{"compound": "Sc₄SnBiO", "space_group": "Cmcm", "method": "r2SCAN", "Bi 6s PDOS per atom integrated over occupied states": 1.6, "centre of gravity of the occupied Bi 6s states with respect to the Fermi energy [eV]": -11.89, "Bi 6p PDOS per atom integrated over occupied states": 4.0, "centre of gravity of the occupied Bi 6p states with respect to the Fermi energy [eV]": -3.43, "O 2p PDOS per atom integrated over occupied states": 4.9, "centre of gravity of the occupied O 2p states with respect to the Fermi energy [eV]": -6.59}
{"compound": "Ca₃PdAg₈", "space_group": "R3m", "method": "r2SCAN", "Pd 4d PDOS per atom integrated over occupied states": 9.7, "centre of gravity of the occupied Pd 4d states with respect to the Fermi energy [eV]": -1.95, "Ag 4d PDOS per atom integrated over occupied states": 9.9, "centre of gravity of the occupied Ag 4d states with respect to the Fermi energy [eV]": -5.05}
{"compound": "LaPtGe", "space_group": "P6̄m2", "method": "r2SCAN", "Ge 4s PDOS per atom integrated over occupied states": 1.4, "centre of gravity of the occupied Ge 4s states with respect to the Fermi energy [eV]": -8.64, "Ge 4p PDOS per atom integrated over occupied states": 2.9, "centre of gravity of the occupied Ge 4p states with respect to the Fermi energy [eV]": -2.65}
{"compound": "HfTaCo₄", "space_group": "F4̄3m", "method": "r2SCAN", "Hf 5d PDOS per atom integrated over occupied states": 3.2, "centre of gravity of the occupied Hf 5d states with respect to the Fermi energy [eV]": -2.93, "Ta 5d PDOS per atom integrated over occupied states": 4.1, "centre of gravity of the occupied Ta 5d states with respect to the Fermi energy [eV]": -2.74, "Co 3d PDOS per atom integrated over occupied states": 7.8, "centre of gravity of the occupied Co 3d states with respect to the Fermi energy [eV]": -2.72}
{"compound": "LaY₂Te₄", "space_group": "Cmcm", "method": "r2SCAN+rVV10", "La 5d PDOS per atom integrated over occupied states": 1.9, "La 4f PDOS per atom integrated over occupied states": 0.2, "centre of gravity of the occupied La 4f states with respect to the Fermi energy [eV]": -2.45, "Y 4d PDOS per atom integrated over occupied states": 2.0, "Te 5s PDOS per atom integrated over occupied states": 1.7, "centre of gravity of the occupied Te 5s states with respect to the Fermi energy [eV]": -12.30}
{"compound": "Zr₂Mn₃Sn", "space_group": "P6₃/mmc", "method": "r2SCAN", "Sn 5p PDOS per atom integrated over occupied states": 3.4, "centre of gravity of the occupied Sn 5p states with respect to the Fermi energy [eV]": -3.27}
{"compound": "C₁₄H₁₄Br₂N₆O", "space_group": "P1̄", "method": "r2SCAN+rVV10", "C 2p PDOS per atom integrated over occupied states": 2.7, "centroid of the occupied C 2p PDOS (E_VBM = 0) [eV]": -5.11, "H 1s PDOS per atom integrated over occupied states": 0.6, "centroid of the occupied H 1s PDOS (E_VBM = 0) [eV]": -5.77, "O 2p PDOS per atom integrated over occupied states": 5.0, "centroid of the occupied O 2p PDOS (E_VBM = 0) [eV]": -3.70}
{"compound": "Y₆Co₂Pd", "space_group": "Immm", "method": "r2SCAN", "Y 4d PDOS per atom integrated over occupied states": 2.1, "centre of gravity of the occupied Y 4d states with respect to the Fermi energy [eV]": -1.49, "Co 3d PDOS per atom integrated over occupied states": 7.9, "centre of gravity of the occupied Co 3d states with respect to the Fermi energy [eV]": -1.80, "Pd 4d PDOS per atom integrated over occupied states": 9.3, "centre of gravity of the occupied Pd 4d states with respect to the Fermi energy [eV]": -3.27}
{"compound": "CsMgMn₂I₈", "space_group": "R3̄", "method": "r2SCAN+U+rVV10", "Cs 5p PDOS per atom integrated over occupied states": 6.0, "centre of gravity of the occupied Cs 5p states with respect to the Fermi energy [eV]": -7.62, "Mn 3d PDOS per atom integrated over occupied states": 5.3, "centre of gravity of the occupied Mn 3d states with respect to the Fermi energy [eV]": -3.77, "I 5p PDOS per atom integrated over occupied states": 5.5, "centre of gravity of the occupied I 5p states with respect to the Fermi energy [eV]": -1.61}
{"compound": "Sr₂MnZn₃Ge₄", "space_group": "P4̄m2", "method": "r2SCAN", "Ge 4p PDOS per atom integrated over occupied states": 3.8, "centre of gravity of the occupied Ge 4p states with respect to the Fermi energy [eV]": -2.87}
{"compound": "C₁₀H₁₄Cl₂N₁₀O", "space_group": "P2/c", "method": "r2SCAN+rVV10", "C 2p PDOS per atom integrated over occupied states": 2.3, "centroid of the occupied C 2p PDOS (E_VBM = 0) [eV]": -5.79, "H 1s PDOS per atom integrated over occupied states": 0.5, "centroid of the occupied H 1s PDOS (E_VBM = 0) [eV]": -7.15, "O 2p PDOS per atom integrated over occupied states": 5.0, "centroid of the occupied O 2p PDOS (E_VBM = 0) [eV]": -4.35}
{"compound": "C₈H₃₄Co₄N₄O₁₈P₆", "space_group": "P1̄", "method": "r2SCAN+rVV10", "N 2p PDOS per atom integrated over occupied states": 3.1, "centroid of the occupied N 2p PDOS (E_VBM = 0) [eV]": -8.09, "H 1s PDOS per atom integrated over occupied states": 0.6, "centroid of the occupied H 1s PDOS (E_VBM = 0) [eV]": -6.37, "Co 3d PDOS per atom integrated over occupied states": 7.2, "centroid of the occupied Co 3d PDOS (E_VBM = 0) [eV]": -1.97}
{"compound": "Nb₆NiAs₂", "space_group": "P6̄2m", "method": "r2SCAN", "As 4p PDOS per atom integrated over occupied states": 3.6, "centre of gravity of the occupied As 4p states with respect to the Fermi energy [eV]": -4.85}
{"compound": "TiMnP", "space_group": "Pnma", "method": "r2SCAN", "Ti 3d PDOS per atom integrated over occupied states": 3.1, "centre of gravity of the occupied Ti 3d states with respect to the Fermi energy [eV]": -2.35, "Mn 3d PDOS per atom integrated over occupied states": 5.9, "centre of gravity of the occupied Mn 3d states with respect to the Fermi energy [eV]": -2.34, "P 3p PDOS per atom integrated over occupied states": 3.9, "centre of gravity of the occupied P 3p states with respect to the Fermi energy [eV]": -5.02}
{"compound": "AgCuOsCl₆", "space_group": "P3̄1c", "method": "r2SCAN", "Ag 4d PDOS per atom integrated over occupied states": 9.9, "centroid of the occupied Ag 4d PDOS (E_VBM = 0) [eV]": -2.96, "Cu 3d PDOS per atom integrated over occupied states": 9.6, "centroid of the occupied Cu 3d PDOS (E_VBM = 0) [eV]": -1.67, "Os 5d PDOS per atom integrated over occupied states": 6.3, "centroid of the occupied Os 5d PDOS (E_VBM = 0) [eV]": -3.05}
{"compound": "Au₄ZnGa₂", "space_group": "R3̄m", "method": "r2SCAN", "Au 5d PDOS per atom integrated over occupied states": 9.7, "centre of gravity of the occupied Au 5d states with respect to the Fermi energy [eV]": -5.01, "Zn 3d PDOS per atom integrated over occupied states": 10, "centre of gravity of the occupied Zn 3d states with respect to the Fermi energy [eV]": -8.04, "Ga 4s PDOS per atom integrated over occupied states": 1.4, "centre of gravity of the occupied Ga 4s states with respect to the Fermi energy [eV]": -6.99}
{"compound": "Sr3AgGa3", "space_group": "C2/m", "method": "r2SCAN", "Ag 4d PDOS per atom integrated over occupied states": 9.8, "centre of gravity of the occupied Ag 4d states with respect to the Fermi energy [eV]": -4.89, "Ga 4s PDOS per atom integrated over occupied states": 1.4, "centre of gravity of the occupied Ga 4s states with respect to the Fermi energy [eV]": -5.96, "Ga 4p PDOS per atom integrated over occupied states": 2.8, "centre of gravity of the occupied Ga 4p states with respect to the Fermi energy [eV]": -1.53}
{"compound": "La₅RhGa₂", "space_group": "Pbam", "method": "r2SCAN", "La 5d PDOS per atom integrated over occupied states": 2.1, "centre of gravity of the occupied La 5d states with respect to the Fermi energy [eV]": -1.48, "La 4f PDOS per atom integrated over occupied states": 0.1, "centre of gravity of the occupied La 4f states with respect to the Fermi energy [eV]": -1.33, "Rh 4d PDOS per atom integrated over occupied states": 8.2, "centre of gravity of the occupied Rh 4d states with respect to the Fermi energy [eV]": -2.90}
{"compound": "Hg₂Mo₂TeO₉", "space_group": "P2₁/c", "method": "r2SCAN", "Te 5p PDOS per atom integrated over occupied states": 1.8, "centroid of the occupied Te 5p PDOS (E_VBM = 0) [eV]": -4.56, "O 2p PDOS per atom integrated over occupied states": 4.8, "centroid of the occupied O 2p PDOS (E_VBM = 0) [eV]": -3.21}
{"compound": "RuAgSb6", "space_group": "C2/m", "method": "r2SCAN+rVV10", "Ru 4d PDOS per atom integrated over occupied states": 7.6, "centre of gravity of the occupied Ru 4d states with respect to the Fermi energy [eV]": -2.48, "Ag 4d PDOS per atom integrated over occupied states": 9.7, "centre of gravity of the occupied Ag 4d states with respect to the Fermi energy [eV]": -5.77, "Sb 5s PDOS per atom integrated over occupied states": 1.7, "centre of gravity of the occupied Sb 5s states with respect to the Fermi energy [eV]": -9.53}
{"compound": "CuRuO(AsO₄)", "space_group": "P1̄", "method": "r2SCAN", "Cu 3d PDOS per atom integrated over occupied states": 9.4, "centroid of the occupied Cu 3d PDOS (E_VBM = 0) [eV]": -2.18, "Ru 4d PDOS per atom integrated over occupied states": 6.2, "centroid of the occupied Ru 4d PDOS (E_VBM = 0) [eV]": -2.78, "As 4s PDOS per atom integrated over occupied states": 0.6, "centroid of the occupied As 4s PDOS (E_VBM = 0) [eV]": -11.16}
{"compound": "FeAuSn2", "space_group": "P-3m1", "method": "r2SCAN", "Sn 5p PDOS per atom integrated over occupied states": 2.8, "centre of gravity of the occupied Sn 5p states with respect to the Fermi energy [eV]": -3.31}
{"compound": "FeRh₂Zn", "space_group": "Fm3̄m", "method": "r2SCAN", "Fe 3d PDOS per atom integrated over occupied states": 6.4, "centre of gravity of the occupied Fe 3d states with respect to the Fermi energy [eV]": -3.39, "Rh 4d PDOS per atom integrated over occupied states": 8.6, "centre of gravity of the occupied Rh 4d states with respect to the Fermi energy [eV]": -2.30, "Zn 3d PDOS per atom integrated over occupied states": 10, "centre of gravity of the occupied Zn 3d states with respect to the Fermi energy [eV]": -6.76}
{"compound": "Sr2Pd6PTe", "space_group": "Pmmn", "method": "r2SCAN", "Te 5p PDOS per atom integrated over occupied states": 4.5, "centre of gravity of the occupied Te 5p states with respect to the Fermi energy [eV]": -4.52}